hybrid DFT (HSE06) predicts that substitutional iron on the magnesium site in monoclinic Ba$_{2}$MgGa$_{2}$P$_{4}$ (barium magnesium gallium phosphide) (space group C2/m) has a triple donor level (3+/2+) above E$_{v}$ of 0.04 eV and a triple donor level (3+/2+) below E$_{c}$ of 0.87 eV.
r2SCAN with HSE06 band edges predicts that substitutional strontium on the lanthanum site in hexagonal LaHPo (space group P$\bar{6}$m2) (remark: further charges may be stable) has a transition level (+/−) above E$_{v}$ of 0.85 eV and a transition level (+/−) below E$_{c}$ of 1.39 eV.
hybrid DFT (HSE06) gives Al on Si's site in Cu2CdSiTe2Se2 (space group Fmm2) an acceptor ionization energy (0/−) of 0.04 eV and an acceptor level (0/−) below E$_{c}$ of 1.14 eV.
PBE0 predicts that C on Al's site next to a vacancy of O in α-Al2O3 (space group R-3c) (remark: C_Al–v_O(-1) can rearrange into a lower defect; C_Al–v_O(-2) can rearrange into a lower defect; C_Al–v_O can rearrange into a lower defect) has a double acceptor level (−/2−) above E$_{v}$ of 6.97 eV.
hybrid DFT (HSE06) gives substitutional magnesium on the indium site in monoclinic InZnGeAs$_{3}$ (space group Cm) an acceptor ionization energy (0/−) of 0.05 eV and an acceptor level (0/−) below E$_{c}$ of 0.26 eV.
r2SCAN with HSE06 band edges gives the hydrogen interstitial in ordered inverse spinel zinc orthotitanate a donor level (+/0) above E$_{v}$ of 3.57 eV and a donor ionization energy (+/0) of 0.59 eV.
DD-RSH-CAM predicts that F on S's site in ZrS3 (space group P21/m) (site 2e at 0.74 0.25 0.45) (remark: further charges may be stable) has a donor level (+/0) above E$_{v}$ of 2.12 eV and a donor ionization energy (+/0) of 0.12 eV.
r2SCAN+rVV10 with HSE06 band edges predicts that Br on Se's site in SiSe2 (space group P21/c) (site 4e at 0.49 0.19 0.73) has a donor level (+/0) above E$_{v}$ of 1.95 eV, a donor ionization energy (+/0) of 1.30 eV, an acceptor ionization energy (0/−) of 2.10 eV and an acceptor level (0/−) below E$_{c}$ of 1.14 eV.
r2SCAN with HSE06 band edges predicts that Li on Sr's site in BaSrCu2Se2F2 (space group P4mm) has an acceptor ionization energy (0/−) of 0.10 eV and an acceptor level (0/−) below E$_{c}$ of 2.43 eV.
hybrid DFT (HSE06) gives substitutional fluorine on the oxygen site in cubic Ba$_{2}$InTaO$_{6}$ (barium indium tantalate) (space group Fm$\bar{3}$m) (remark: further charges may be stable) a transition level (+/−) above E$_{v}$ of 4.90 eV and a transition level (+/−) below E$_{c}$ of 0.98 eV.
r2SCAN+rVV10 with HSE06 band edges gives N on S's site in Cs3Pr2PmS6 (space group C2/m) (site 8j at 0.23 0.34 0.69) (remark: further charges may be stable; 4f levels left out) a double donor level (2+/+) above E$_{v}$ of 1.03 eV, a double donor level (2+/+) below E$_{c}$ of 1.97 eV, a transition level (+/−) above E$_{v}$ of 1.03 eV and a transition level (+/−) below E$_{c}$ of 1.97 eV.
hybrid DFT (HSE06) predicts that substitutional carbon on the nitrogen site in monoclinic Ga$_{3}$AlN$_{4}$ (gallium aluminum nitride) (space group Cm) (site 2a at 0.44 0 0.77) has a donor level (+/0) above E$_{v}$ of 0.33 eV, a donor ionization energy (+/0) of 3.40 eV, an acceptor ionization energy (0/−) of 1.06 eV and an acceptor level (0/−) below E$_{c}$ of 2.67 eV.
hybrid DFT (HSE06) gives substitutional fluorine on the tellurium site in rhombohedral Sb$_{2}$Te$_{2}$S (space group R$\bar{3}$m) a donor level (+/0) above E$_{v}$ of 0.46 eV and a donor ionization energy (+/0) of 0.00 eV.
r2SCAN with HSE06 band edges predicts that a silver-on-bismuth antisite defect in orthorhombic BiAg$_{2}$SbSe$_{4}$ (space group Imma) (remark: further charges may be stable) has an acceptor ionization energy (0/−) of 0.00 eV, an acceptor level (0/−) below E$_{c}$ of 0.66 eV, a double acceptor level (−/2−) above E$_{v}$ of 0.00 eV and a double acceptor level (−/2−) below E$_{c}$ of 0.66 eV.
hybrid DFT (HSE06) gives Li on Cd's site in Cu2CdGeSe2S2 (space group C2) an acceptor ionization energy (0/−) of 0.05 eV and an acceptor level (0/−) below E$_{c}$ of 1.15 eV.
hybrid DFT (HSE06) gives a lithium–vacancy defect pair (Li$_{Zn}$–V$_{Zn}$) in zinc-blende ZnSe (remark: Li_Zn–v_Zn can rearrange into a lower defect) an acceptor ionization energy (0/−) of 0.32 eV, an acceptor level (0/−) below E$_{c}$ of 2.09 eV, a double acceptor level (−/2−) above E$_{v}$ of 1.15 eV, a double acceptor level (−/2−) below E$_{c}$ of 1.27 eV, a triple acceptor level (2−/3−) above E$_{v}$ of 1.36 eV and a triple acceptor level (2−/3−) below E$_{c}$ of 1.06 eV.
hybrid DFT (HSE06) predicts that P on Al's site in Sr3Al2P4 (space group C2/c) has a transition level (2+/0) above E$_{v}$ of 0.81 eV, a transition level (2+/0) below E$_{c}$ of 1.17 eV, a transition level (0/2−) above E$_{v}$ of 1.64 eV and a transition level (0/2−) below E$_{c}$ of 0.34 eV.
r2SCAN with HSE06 band edges predicts that Cu on C's site in Si2(CN2)N2 (space group Aea2) has an acceptor ionization energy (0/−) of 2.18 eV, an acceptor level (0/−) below E$_{c}$ of 3.59 eV, a double acceptor level (−/2−) above E$_{v}$ of 3.67 eV and a double acceptor level (−/2−) below E$_{c}$ of 2.10 eV.
hybrid DFT (HSE06) gives substitutional aluminum on the magnesium site in tetragonal Mg$_{2}$CdZn$_{2}$Te$_{5}$ (magnesium cadmium zinc telluride) (space group I$\bar{4}$m2) (remark: further charges may be stable) a transition level (+/−) above E$_{v}$ of 2.27 eV and a transition level (+/−) below E$_{c}$ of 0.05 eV.
r2SCAN with HSE06 band edges predicts that substitutional lithium on the beryllium site in chalcopyrite BeGeP$_{2}$ has an acceptor ionization energy (0/−) of 0.06 eV and an acceptor level (0/−) below E$_{c}$ of 1.56 eV.
r2SCAN+rVV10 with HSE06 band edges gives Te on Cd's site in Cd5TeS4 (space group I-4m2) (site 2a at 0 0 0) (remark: further charges may be stable) a donor level (+/0) above E$_{v}$ of 0.35 eV, a donor ionization energy (+/0) of 1.04 eV, an acceptor ionization energy (0/−) of 1.26 eV and an acceptor level (0/−) below E$_{c}$ of 0.12 eV.
hybrid DFT (HSE06) gives the hydrogen interstitial in zircon (ZrSiO$_{4}$) a transition level (+/−) above E$_{v}$ of 4.72 eV and a transition level (+/−) below E$_{c}$ of 1.73 eV.
hybrid DFT (HSE06) gives the hydrogen interstitial in rhombohedral Al$_{4}$CdAs$_{4}$Se (space group R3m) a transition level (+/−) above E$_{v}$ of 1.19 eV and a transition level (+/−) below E$_{c}$ of 1.05 eV.
DD-RSH-CAM gives an oxygen vacancy in strontianite (strontium carbonate) (site 8d at 0.09 0.03 0.82) a double acceptor level (−/2−) above E$_{v}$ of 8.05 eV and a double acceptor level (−/2−) below E$_{c}$ of 1.38 eV.
hybrid DFT (HSE06) predicts that substitutional chromium on the yttrium site in monoclinic Y$_{2}$OS$_{2}$ (space group P2$_{1}$/c) (site 4e at 0.36 0.55 0.25) has a transition level (2+/0) above E$_{v}$ of 0.77 eV, a transition level (2+/0) below E$_{c}$ of 2.81 eV, an acceptor ionization energy (0/−) of 1.31 eV and an acceptor level (0/−) below E$_{c}$ of 2.28 eV.
r2SCAN with HSE06 band edges gives substitutional aluminum on the silicon site in beta-silicon nitride an acceptor ionization energy (0/−) of 0.86 eV and an acceptor level (0/−) below E$_{c}$ of 4.90 eV.
hybrid DFT (HSE06) predicts that substitutional silicon on the aluminum site in orthorhombic GaAlN$_{2}$ (gallium aluminum nitride) (space group Pmc2$_{1}$) has a donor level (+/0) above E$_{v}$ of 4.33 eV and a donor ionization energy (+/0) of 0.04 eV.
r2SCAN+rVV10 with HSE06 band edges predicts that substitutional antimony on the tin site in tetragonal Ag$_{2}$ZnSnTe$_{4}$ (silver zinc tin telluride) (space group I$\bar{4}$) has a donor level (+/0) above E$_{v}$ of 0.34 eV, a donor ionization energy (+/0) of 0.54 eV, an acceptor ionization energy (0/−) of 0.80 eV and an acceptor level (0/−) below E$_{c}$ of 0.08 eV.
hybrid DFT (HSE06) gives the hydrogen interstitial in B1 barium oxide a transition level (+/−) above E$_{v}$ of 2.84 eV and a transition level (+/−) below E$_{c}$ of 0.49 eV.
r2SCAN+rVV10 with HSE06 band edges gives substitutional cobalt on the germanium site in high-temperature germanium disulfide (site 4e at 0.33 0.15 0.72) a donor level (+/0) above E$_{v}$ of 0.49 eV, a donor ionization energy (+/0) of 2.98 eV, an acceptor ionization energy (0/−) of 1.40 eV, an acceptor level (0/−) below E$_{c}$ of 2.07 eV, a double acceptor level (−/2−) above E$_{v}$ of 2.58 eV and a double acceptor level (−/2−) below E$_{c}$ of 0.89 eV.
r2SCAN with HSE06 band edges gives an oxygen vacancy in hexagonal Sr$_{5}$V$_{3}$O$_{12}$F (strontium fluorovanadate) (space group P6$_{3}$/m) (site 6h at 0.53 0.13 0.25) (remark: further charges may be stable) a double donor level (2+/+) above E$_{v}$ of 3.59 eV, a double donor level (2+/+) below E$_{c}$ of 2.07 eV, a donor level (+/0) above E$_{v}$ of 4.02 eV and a donor ionization energy (+/0) of 1.64 eV.
hybrid DFT (HSE06) predicts that the lanthanum self-interstitial in monoclinic La$_{4}$Al$_{2}$O$_{9}$ (lanthanum aluminum oxide) (space group P2$_{1}$/c) has an acceptor ionization energy (0/−) of 5.48 eV and an acceptor level (0/−) below E$_{c}$ of 0.23 eV.